DFT results

crystal, symmetry, system, functional, remark, calculated energy of the lowest unoccupied state relative to the highest occupied state [eV]
chalcopyrite ZnGeAs₂, I4̄2d, "neutral Zn monovacancy, 32-atom cell", PBEsol, -, 0.000
In₄PAsSb₂, Pmm2, -, PBEsol, -, 0.000
Ge₅Si, Cm, "neutral interstitial H, 30-atom cell", PBE, -, 0.000
ordered In₀.₂₅Ga₀.₇₅Se, P3m1, "Sn replacing Ga (site 3 of 3), 8.33% Sn", PBE+D3(BJ), -, 0.000
Cd₂HgSeTe₂, P3m1, "neutral Hg-on-Se antisite defect, 24-atom cell", HSE06+D3(BJ), "doubtful: the step to a band edge, which was taken from another method's bands, may not hold here", 0.000
ordered Sn₀.₃Si₀.₇, R3m, "Bi replacing Sn (site 2 of 3), 1 in 12", PBEsol, -, 0.000